## cubic Sr3GaO in Pm-3m, no. 221
TPSS results
average DOS within approximately ±0.2 eV of the Fermi level: 0.977 states/eV per atom

## rhombohedral CuInS2 in R3m, no. 160
r²SCAN results
avg. Bader vol. (Cu): 14.5 Å³
avg. Bader vol. (In): 18.9 Å³
avg. Bader vol. (S): 25.8 Å³

## Sc5RhAg4 in P4/mmm
r²SCAN results
shear modulus G: 31.8 GPa
Young's modulus: 86.0 GPa
Poisson's ratio ν: 0.35
volumetric mass density: 6.57 g cm⁻³
bulk modulus −V(∂P/∂V): 98.2 GPa
elastic anisotropy index Aᵁ: 0.93

## rhombohedral CaMg3Zn8 in R3m, no. 160
r²SCAN results
free-carrier plasma energy without interband screening: 5.49 eV
lowest bare plasma energy over all polarisations: 5.40 eV
ħω of the lowest plasmon: 11.80 eV
−ε_1/ε_2 at 633 nm: 0.74
solar absorptance at zero transmittance: 22 %
T_lum (film thickness 10 nm): 14 %